Simulation summary

When CrMo3V2 in #65 is calculated with DFT (r2SCAN), the unscreened free-carrier plasma energy ħω_p is 6.96 eV, the minimum unscreened ħω_p over polarizations is 6.80 eV, the lowest plasmon frequency is 11.16 eV, the localised surface plasmon Q factor (−ε1/ε2) for 633 nm light is 0.02, the solar absorptance at zero transmittance is 34 % and the visible light transmittance of a 10 nm film is 14 %.
We ran DFT (r2SCAN) on Y4As3Se in I4/mmm and found that its unscreened free-carrier plasma energy ħω_p is 3.78 eV, its minimum unscreened ħω_p over polarizations is 3.62 eV, its lowest plasmon frequency is 1.19 eV, its above-plasmon transparency window width is 0.31 eV, its solar absorptance at zero transmittance is 63 % and its visible light transmittance of a 10 nm film is 51 %.
We ran DFT (r2SCAN) on Sn2AsS in #166 and found that its unscreened free-carrier plasma energy ħω_p is 5.74 eV, its lowest plasmon frequency is 1.13 eV, its above-plasmon transparency window width is 0.00 eV, its solar absorptance at zero transmittance is 39 %, its visible light transmittance of a 10 nm film is 8 % and its spectral width of the indefinite-permittivity range is 0.00 eV.
We ran DFT (r2SCAN) on Mo3V2 in #166 and found that its unscreened free-carrier plasma energy ħω_p is 6.31 eV, its minimum unscreened ħω_p over polarizations is 5.97 eV, its lowest plasmon frequency is 11.13 eV, its localised surface plasmon Q factor (−ε1/ε2) for 633 nm light is 0.06, its solar absorptance at zero transmittance is 34 % and its visible light transmittance of a 10 nm film is 14 %.
We ran DFT (r2SCAN) on Pt6Zn5Si in Immm and found that its unscreened free-carrier plasma energy ħω_p is 6.45 eV, its minimum unscreened ħω_p over polarizations is 5.35 eV, its lowest plasmon frequency is 17.94 eV, its localised surface plasmon Q factor (−ε1/ε2) for 633 nm light is 0.46, its solar absorptance at zero transmittance is 37 % and its visible light transmittance of a 10 nm film is 36 %.
We ran DFT (r2SCAN) on SnGaAu2Ca in #129 and found that its unscreened free-carrier plasma energy ħω_p is 5.62 eV, its minimum unscreened ħω_p over polarizations is 3.79 eV, its lowest plasmon frequency is 12.25 eV, its localised surface plasmon Q factor (−ε1/ε2) for 633 nm light is 0.63, its solar absorptance at zero transmittance is 32 % and its visible light transmittance of a 10 nm film is 32 %.
We ran DFT (r2SCAN) on Y5Se4S in #139 and found that its unscreened free-carrier plasma energy ħω_p is 5.11 eV, its minimum unscreened ħω_p over polarizations is 3.39 eV, its lowest plasmon frequency is 2.79 eV, its above-plasmon transparency window width is 0.00 eV, its localised surface plasmon Q factor (−ε1/ε2) for 633 nm light is 1.8 and its solar absorptance at zero transmittance is 32 %.
When Al2CoHf in #63 is calculated with DFT (r2SCAN), the unscreened free-carrier plasma energy ħω_p is 3.92 eV, the minimum unscreened ħω_p over polarizations is 2.80 eV, the lowest plasmon frequency is 18.00 eV, the solar absorptance at zero transmittance is 44 %, the visible light transmittance of a 10 nm film is 22 % and the spectral width of the indefinite-permittivity range is 0.00 eV.
We ran DFT (r2SCAN) on PtRuSc2 in #123 and found that its unscreened free-carrier plasma energy ħω_p is 4.32 eV, its minimum unscreened ħω_p over polarizations is 3.90 eV, its lowest plasmon frequency is 11.79 eV, its localised surface plasmon Q factor (−ε1/ε2) for 633 nm light is 0.40, its solar absorptance at zero transmittance is 40 % and its visible light transmittance of a 10 nm film is 35 %.
We ran DFT (r2SCAN) on AlMgSr in #12 and found that its unscreened free-carrier plasma energy ħω_p is 3.41 eV, its minimum unscreened ħω_p over polarizations is 2.50 eV, its lowest plasmon frequency is 10.52 eV, its localised surface plasmon Q factor (−ε1/ε2) for 633 nm light is 0.41, its solar absorptance at zero transmittance is 39 % and its visible light transmittance of a 10 nm film is 27 %.
We ran DFT (r2SCAN) on ZnAu4Mg2Y in #166 and found that its unscreened free-carrier plasma energy ħω_p is 5.83 eV, its minimum unscreened ħω_p over polarizations is 5.46 eV, its lowest plasmon frequency is 9.91 eV, its localised surface plasmon Q factor (−ε1/ε2) for 633 nm light is 0.67, its solar absorptance at zero transmittance is 29 % and its visible light transmittance of a 10 nm film is 26 %.
We ran DFT (r2SCAN) on Zr2HfMg in #166 and found that its unscreened free-carrier plasma energy ħω_p is 4.13 eV, its minimum unscreened ħω_p over polarizations is 2.43 eV, its lowest plasmon frequency is 15.37 eV, its solar absorptance at zero transmittance is 39 %, its visible light transmittance of a 10 nm film is 19 % and its spectral width of the indefinite-permittivity range is 0.00 eV.